| Crystal | Space group | Case | Functional | Remark | Result |
|---|---|---|---|---|---|
| RbLiU2S5 | I4/mcm | - | r²SCAN | - | maximum local spin magnetic moment μ_spin within a sphere 1.87 Bohr magnetons; min E(other magnetic orders) − min E(altermagnetic orders) -7.0 meV per magnetic atom |
| LaMn2Pt3 | P6/mmm | - | r²SCAN | - | G 69.7 GPa; elastic modulus (E) 180 GPa; Poisson's ratio ν 0.29; theoretical density 12.4 g/cc; modulus of hydrostatic compression 141 GPa; universal anisotropy 0.11 |
| Mg14CoVO16 | Pmmm | - | r²SCAN | - | T_N 94 K; mean-field ordering temperature 229 K; Weiss temperature -200 K; spin-wave bandwidth 44 meV; max. magnon speed 23 km s⁻¹ |
| Y5MgIn3 | P6_3/mcm | - | r²SCAN | - | Y-4d N(E_F) per eV per Y atom 0.78; In-5s N(E_F) per eV per In atom 0.012; In-5p N(E_F) per eV per In atom 0.23 |
| KBa4Sb3O | I4/mcm | - | r²SCAN+rVV10 | - | mean K on-site force constant 30 N/m; mean Ba on-site force constant 68 N/m; mean Sb on-site force constant 67 N/m; mean O on-site force constant 73 N/m |
| In2AsP(110) contacted by AuIn2 | - | - | r²SCAN with HSE06 band edges | this method failed its lab check | E_F − E_v at the interface 0.66 eV |
| MgAlInGeO6 | R3 | on the lattice of MgAlInSnO6 | r²SCAN+rVV10 | - | directionally averaged hole effective mass (harmonic mean) 2.055 m₀ |
| Cr2FeIr8 | C2/m | - | r²SCAN | - | V_zz(Cr) -0.95 ×10²¹ V/m²; asymmetry parameter η of the Cr EFG tensor 0.27; unsigned quadrupole coupling constant (QCC) of Cr 3.46 MHz; highest-frequency Cr NQR line 1.75 MHz; V_zz(Fe) -1.07 ×10²¹ V/m²; asymmetry parameter η of the Fe EFG tensor 0.40 |
| Sc6PS5 | C2/m | - | r²SCAN | - | maximum ρλ over the transport axes 19.8 ×10⁻¹⁶ Ω m² |
| Ti3Fe5P4 | Pm | - | r²SCAN | metallic, and in good metals electrons carry most of the heat | K/G 1.59; longitudinal wave velocity 7.12 km s⁻¹; transverse sound velocity 4.16 km s⁻¹; average sound velocity 4.62 km s⁻¹; Θ_D 597 K; minimum lattice thermal conductivity 1.6 W m-1 K-1 |
| BaLa2Ru | R-3m | ruthenium-99 Mössbauer spectra | r²SCAN | - | isomer shift at Ru nuclei with respect to a metallic Ru absorber 0.39 mm/s; Mössbauer quadrupole coupling of ruthenium -0.27 mm/s; asymmetry parameter η of the Ru EFG tensor 0.00 |
| In4SnO8 | C2/m | - | PBEsol+D3 | doubtful: it relaxed to a cell whose proportions differ from the given one's by over 8% | formation energy from the elements -1.60 eV/atom |
| Ni6GaGe | P4/mmm | - | r²SCAN | - | average Bader volume per Ni atom 10.9 Å³; average Bader volume per Ga atom 10.9 Å³; average Bader volume per Ge atom 12.3 Å³ |
| CuAu12Zn7 | R-3 | - | r²SCAN | - | avg. Bader charge (Cu) 0.31 e; avg. Bader charge (Au) -0.40 e; avg. Bader charge (Zn) 0.63 e |
| MgRh4Zn2Si | P4/mmm | - | r²SCAN | - | bare conduction-electron plasma energy E_p 5.72 eV; lowest of the three principal unscreened plasma energies 5.48 eV; lowest plasmon frequency 19.45 eV; solar absorptance of an opaque sample 42 %; visible light transmittance of a 10 nm film 25 %; hyperbolic bandwidth 0.00 eV |
| TlBC4N4 (thallium tetracyanoborate) | I4_1/a | - | r²SCAN | - | effective hole mass parallel to the ab plane 2.9 m₀ |